{"formula": "La1 Ni2 Y1", "sg": "Amm2", "xc": "r2SCAN", "ωp [eV]": 3.98, "RMS Fermi velocity [×10⁵ m/s]": 4.29, "figure of merit ρ0λ [×10⁻¹⁶ Ω m²]": 13.9, "lowest free-carrier plasma energy [eV]": 3.08, "largest intraband plasma frequency [eV]": 4.51, "resistivity scaling figure of merit ρλ for the best axis [×10⁻¹⁶ Ω m²]": 11.2}
{"formula": "B2 ScAg", "xc": "r2SCAN", "ωp [eV]": 5.35, "RMS Fermi velocity [×10⁵ m/s]": 5.65, "figure of merit ρ0λ [×10⁻¹⁶ Ω m²]": 9.99}
{"formula": "FeNiRhZn", "sg": "F-43m", "xc": "r2SCAN", "ωp [eV]": 5.65, "RMS Fermi velocity [×10⁵ m/s]": 4.32, "figure of merit ρ0λ [×10⁻¹⁶ Ω m²]": 10.6, "degree of spin polarization of the current [%]": 87}
{"formula": "C2 Ti1 Zr2", "sg": "C2/m", "xc": "r2SCAN", "ωp [eV]": 3.17, "RMS Fermi velocity [×10⁵ m/s]": 4.06, "figure of merit ρ0λ [×10⁻¹⁶ Ω m²]": 20.9, "lowest free-carrier plasma energy [eV]": 2.27, "largest intraband plasma frequency [eV]": 4.02, "resistivity scaling figure of merit ρλ for the best axis [×10⁻¹⁶ Ω m²]": 14.2}
{"formula": "ScTaPd14", "sg": "P4/mmm", "xc": "r2SCAN", "ωp [eV]": 3.87, "RMS Fermi velocity [×10⁵ m/s]": 3.03, "figure of merit ρ0λ [×10⁻¹⁶ Ω m²]": 12.4, "lowest free-carrier plasma energy [eV]": 3.55, "largest intraband plasma frequency [eV]": 4.02, "resistivity scaling figure of merit ρλ for the best axis [×10⁻¹⁶ Ω m²]": 11.8}
{"formula": "O1 Sb2 Sr3", "sg": "Cmcm", "xc": "r²SCAN+rVV10", "ωp [eV]": 4.13, "RMS Fermi velocity [×10⁵ m/s]": 11.1, "figure of merit ρ0λ [×10⁻¹⁶ Ω m²]": 32.0, "lowest free-carrier plasma energy [eV]": 0.13, "largest intraband plasma frequency [eV]": 5.81, "resistivity scaling figure of merit ρλ for the best axis [×10⁻¹⁶ Ω m²]": 15.7}
{"formula": "As4 Co1 Pd1", "sg": "P2/m", "xc": "r2SCAN", "ωp [eV]": 3.27, "RMS Fermi velocity [×10⁵ m/s]": 5.73, "figure of merit ρ0λ [×10⁻¹⁶ Ω m²]": 27.3, "lowest free-carrier plasma energy [eV]": 2.30, "largest intraband plasma frequency [eV]": 4.29, "resistivity scaling figure of merit ρλ for the best axis [×10⁻¹⁶ Ω m²]": 16.7}
{"formula": "Ir1 Ni5", "sg": "P-62m", "xc": "r2SCAN", "ωp [eV]": 4.66, "RMS Fermi velocity [×10⁵ m/s]": 2.84, "figure of merit ρ0λ [×10⁻¹⁶ Ω m²]": 9.12, "lowest free-carrier plasma energy [eV]": 4.29, "largest intraband plasma frequency [eV]": 4.83, "resistivity scaling figure of merit ρλ for the best axis [×10⁻¹⁶ Ω m²]": 8.10}
{"formula": "V3S5", "sg": "P-1", "xc": "r2SCAN", "ωp [eV]": 0.74, "RMS Fermi velocity [×10⁵ m/s]": 1.03, "figure of merit ρ0λ [×10⁻¹⁶ Ω m²]": 103, "lowest free-carrier plasma energy [eV]": 0.62, "largest intraband plasma frequency [eV]": 0.86, "resistivity scaling figure of merit ρλ for the best axis [×10⁻¹⁶ Ω m²]": 80.0}
{"formula": "Cr1 Mn5 Ti4", "sg": "P4/mmm", "xc": "r2SCAN", "ωp [eV]": 4.30, "RMS Fermi velocity [×10⁵ m/s]": 3.46, "figure of merit ρ0λ [×10⁻¹⁶ Ω m²]": 9.82, "lowest free-carrier plasma energy [eV]": 3.84, "largest intraband plasma frequency [eV]": 4.51, "resistivity scaling figure of merit ρλ for the best axis [×10⁻¹⁶ Ω m²]": 8.53}
{"formula": "Zr4InC2Te", "sg": "P-6m2", "xc": "r2SCAN", "ωp [eV]": 3.02, "RMS Fermi velocity [×10⁵ m/s]": 5.70, "figure of merit ρ0λ [×10⁻¹⁶ Ω m²]": 31.5, "lowest free-carrier plasma energy [eV]": 1.79, "largest intraband plasma frequency [eV]": 3.48, "resistivity scaling figure of merit ρλ for the best axis [×10⁻¹⁶ Ω m²]": 24.0}
{"formula": "Rh3 Y2 Zr1", "sg": "P-3m1", "xc": "r2SCAN", "ωp [eV]": 4.60, "RMS Fermi velocity [×10⁵ m/s]": 5.31, "figure of merit ρ0λ [×10⁻¹⁶ Ω m²]": 13.4, "lowest free-carrier plasma energy [eV]": 4.44, "largest intraband plasma frequency [eV]": 4.68, "resistivity scaling figure of merit ρλ for the best axis [×10⁻¹⁶ Ω m²]": 13.0}
{"formula": "VFeIrAl", "sg": "F-43m", "xc": "r2SCAN", "ωp [eV]": 2.66, "RMS Fermi velocity [×10⁵ m/s]": 3.05, "figure of merit ρ0λ [×10⁻¹⁶ Ω m²]": 22.1}
{"formula": "Bi2 Ir1 Mg8", "sg": "C2/m", "xc": "r2SCAN", "ωp [eV]": 3.40, "RMS Fermi velocity [×10⁵ m/s]": 5.49, "figure of merit ρ0λ [×10⁻¹⁶ Ω m²]": 25.3, "lowest free-carrier plasma energy [eV]": 3.00, "largest intraband plasma frequency [eV]": 3.74, "resistivity scaling figure of merit ρλ for the best axis [×10⁻¹⁶ Ω m²]": 22.6}
{"formula": "Co1 Ta5", "sg": "C2/m", "xc": "r2SCAN", "ωp [eV]": 4.04, "RMS Fermi velocity [×10⁵ m/s]": 3.96, "figure of merit ρ0λ [×10⁻¹⁶ Ω m²]": 13.1, "lowest free-carrier plasma energy [eV]": 2.99, "largest intraband plasma frequency [eV]": 4.97, "resistivity scaling figure of merit ρλ for the best axis [×10⁻¹⁶ Ω m²]": 8.74}
{"formula": "Np3 Pa1 Rb4 Te8", "sg": "R-3m", "xc": "r²SCAN+rVV10", "ωp [eV]": 0.64, "RMS Fermi velocity [×10⁵ m/s]": 1.70, "figure of merit ρ0λ [×10⁻¹⁶ Ω m²]": 218, "lowest free-carrier plasma energy [eV]": 0.54, "largest intraband plasma frequency [eV]": 0.69, "resistivity scaling figure of merit ρλ for the best axis [×10⁻¹⁶ Ω m²]": 191}
{"formula": "ordered Sc3CSe1.5S0.5", "sg": "C2/m", "xc": "r2SCAN", "ωp [eV]": 3.45, "RMS Fermi velocity [×10⁵ m/s]": 4.78, "figure of merit ρ0λ [×10⁻¹⁶ Ω m²]": 20.5, "lowest free-carrier plasma energy [eV]": 2.34, "largest intraband plasma frequency [eV]": 3.95, "resistivity scaling figure of merit ρλ for the best axis [×10⁻¹⁶ Ω m²]": 16.0}
{"formula": "Al1 Pt1 Rh1 Zn1", "sg": "P4mm", "xc": "r2SCAN", "ωp [eV]": 5.33, "RMS Fermi velocity [×10⁵ m/s]": 7.32, "figure of merit ρ0λ [×10⁻¹⁶ Ω m²]": 14.4, "lowest free-carrier plasma energy [eV]": 4.40, "largest intraband plasma frequency [eV]": 5.74, "resistivity scaling figure of merit ρλ for the best axis [×10⁻¹⁶ Ω m²]": 11.9}
{"formula": "copper aluminate", "sg": "Fd-3m", "xc": "r2SCAN", "ωp [eV]": 0.36, "RMS Fermi velocity [×10⁵ m/s]": 1.00, "figure of merit ρ0λ [×10⁻¹⁶ Ω m²]": 402}
{"formula": "Rh2 Si1 Ta1", "sg": "Cmcm", "xc": "r2SCAN", "ωp [eV]": 3.72, "RMS Fermi velocity [×10⁵ m/s]": 4.68, "figure of merit ρ0λ [×10⁻¹⁶ Ω m²]": 18.3, "lowest free-carrier plasma energy [eV]": 3.20, "largest intraband plasma frequency [eV]": 4.48, "resistivity scaling figure of merit ρλ for the best axis [×10⁻¹⁶ Ω m²]": 14.7}
{"formula": "ordered Sr0.5Ca0.5YSe2", "sg": "P2/m", "xc": "r²SCAN+rVV10", "ωp [eV]": 4.23, "RMS Fermi velocity [×10⁵ m/s]": 6.92, "figure of merit ρ0λ [×10⁻¹⁶ Ω m²]": 19.8, "lowest free-carrier plasma energy [eV]": 3.51, "largest intraband plasma frequency [eV]": 4.60, "resistivity scaling figure of merit ρλ for the best axis [×10⁻¹⁶ Ω m²]": 17.0}
{"formula": "Sc4Nb2Si3C3", "sg": "C2/c", "xc": "r2SCAN", "ωp [eV]": 2.65, "RMS Fermi velocity [×10⁵ m/s]": 3.24, "figure of merit ρ0λ [×10⁻¹⁶ Ω m²]": 23.9, "lowest free-carrier plasma energy [eV]": 1.55, "largest intraband plasma frequency [eV]": 3.27, "resistivity scaling figure of merit ρλ for the best axis [×10⁻¹⁶ Ω m²]": 16.4}
{"formula": "As1 La2 O2 P1 Rh2", "sg": "P4mm", "xc": "r2SCAN", "ωp [eV]": 3.19, "RMS Fermi velocity [×10⁵ m/s]": 4.45, "figure of merit ρ0λ [×10⁻¹⁶ Ω m²]": 22.5, "lowest free-carrier plasma energy [eV]": 0.26, "largest intraband plasma frequency [eV]": 3.91, "resistivity scaling figure of merit ρλ for the best axis [×10⁻¹⁶ Ω m²]": 15.0}
{"formula": "Ir1 V11", "sg": "Immm", "xc": "r2SCAN", "ωp [eV]": 5.61, "RMS Fermi velocity [×10⁵ m/s]": 3.70, "figure of merit ρ0λ [×10⁻¹⁶ Ω m²]": 6.28, "lowest free-carrier plasma energy [eV]": 4.99, "largest intraband plasma frequency [eV]": 6.38, "resistivity scaling figure of merit ρλ for the best axis [×10⁻¹⁶ Ω m²]": 5.10}
{"formula": "Y3Ir2Al3", "sg": "Pnma", "xc": "r2SCAN", "ωp [eV]": 1.80, "RMS Fermi velocity [×10⁵ m/s]": 1.85, "figure of merit ρ0λ [×10⁻¹⁶ Ω m²]": 30.9, "lowest free-carrier plasma energy [eV]": 1.56, "largest intraband plasma frequency [eV]": 2.15, "resistivity scaling figure of merit ρλ for the best axis [×10⁻¹⁶ Ω m²]": 22.8}
{"formula": "Ag2 In1 Y8", "sg": "C2/m", "xc": "r2SCAN", "ωp [eV]": 1.41, "RMS Fermi velocity [×10⁵ m/s]": 1.99, "figure of merit ρ0λ [×10⁻¹⁶ Ω m²]": 53.6, "lowest free-carrier plasma energy [eV]": 1.28, "largest intraband plasma frequency [eV]": 1.58, "resistivity scaling figure of merit ρλ for the best axis [×10⁻¹⁶ Ω m²]": 45.3}
{"formula": "Co1 Fe1 P1", "sg": "P4/nmm", "xc": "r2SCAN", "ωp [eV]": 2.01, "RMS Fermi velocity [×10⁵ m/s]": 2.15, "figure of merit ρ0λ [×10⁻¹⁶ Ω m²]": 26.8, "lowest free-carrier plasma energy [eV]": 1.99, "largest intraband plasma frequency [eV]": 2.02, "resistivity scaling figure of merit ρλ for the best axis [×10⁻¹⁶ Ω m²]": 26.4}
{"formula": "Pd8AgGa2", "sg": "C2/m", "xc": "r2SCAN", "ωp [eV]": 4.53, "RMS Fermi velocity [×10⁵ m/s]": 5.05, "figure of merit ρ0λ [×10⁻¹⁶ Ω m²]": 14.1, "lowest free-carrier plasma energy [eV]": 3.97, "largest intraband plasma frequency [eV]": 4.91, "resistivity scaling figure of merit ρλ for the best axis [×10⁻¹⁶ Ω m²]": 12.8}
{"formula": "LaFeP2", "sg": "P4/nmm", "xc": "r2SCAN", "ωp [eV]": 3.04, "RMS Fermi velocity [×10⁵ m/s]": 3.59, "figure of merit ρ0λ [×10⁻¹⁶ Ω m²]": 25.1, "lowest free-carrier plasma energy [eV]": 1.37, "largest intraband plasma frequency [eV]": 3.59, "resistivity scaling figure of merit ρλ for the best axis [×10⁻¹⁶ Ω m²]": 19.3}
{"formula": "Cu1 Nb6 V1", "sg": "I4/mmm", "xc": "r2SCAN", "ωp [eV]": 4.09, "RMS Fermi velocity [×10⁵ m/s]": 3.65, "figure of merit ρ0λ [×10⁻¹⁶ Ω m²]": 11.9, "lowest free-carrier plasma energy [eV]": 2.77, "largest intraband plasma frequency [eV]": 4.61, "resistivity scaling figure of merit ρλ for the best axis [×10⁻¹⁶ Ω m²]": 9.47}
{"formula": "Ir2 Mo1 Ta1", "sg": "P4/mmm", "xc": "r2SCAN", "ωp [eV]": 7.41, "RMS Fermi velocity [×10⁵ m/s]": 6.70, "figure of merit ρ0λ [×10⁻¹⁶ Ω m²]": 6.53, "lowest free-carrier plasma energy [eV]": 7.31, "largest intraband plasma frequency [eV]": 7.45, "resistivity scaling figure of merit ρλ for the best axis [×10⁻¹⁶ Ω m²]": 6.21}
{"formula": "Sr1 Te4 Zr1", "sg": "Cmcm", "xc": "r²SCAN+rVV10", "ωp [eV]": 2.76, "RMS Fermi velocity [×10⁵ m/s]": 4.70, "figure of merit ρ0λ [×10⁻¹⁶ Ω m²]": 42.5, "lowest free-carrier plasma energy [eV]": 0.99, "largest intraband plasma frequency [eV]": 4.52, "resistivity scaling figure of merit ρλ for the best axis [×10⁻¹⁶ Ω m²]": 19.8}